According to PBEsol, Na2TlBiIBr5 (P1) has an ε_s of 12.1.

According to PBEsol, NbTa2LiO8 (Cm, no. 8) has an ε_s of 24.2.

According to r²SCAN+D3(BJ)-ATM, chalcopyrite MgSiP2 (I-42d) has an ε_s of 10.0.

At the r2SCAN level, SnMgTeO6 (P312, no. 149) shows an ε_s of 9.8.

At the r²SCAN+U and HSE06 level, Cs2UCl6 (P-3m1) shows an ε_s of 6.9.

At the r²SCAN+D3(BJ)-ATM level, InTlRb2O4 (P2/m, no. 10) (+2% biaxial strain in (010), no Poisson relaxation) shows an ε_s of 13.1.

At the PBEsol level, tetragonal TiSnO3 shows an ε_s of 64.5.

At the PBEsol+U level, NiMgP2O7 (C2, no. 5) shows an ε_s of 8.9.